DFT results

Compound & Space group & System & Method & Initial-state contribution to the binding energy shift [eV] \\
\hline
chromium(III) fluoride & No. 167 & Cr 2p, reference: chromium, in space group 229 & DFT-r2SCAN & -1.37 \\
LaRh$_{4}$O$_{8}$ & No. 166 & La 3d, reference: fcc lanthanum, in space group 225 & DFT-r2SCAN & -1.22 \\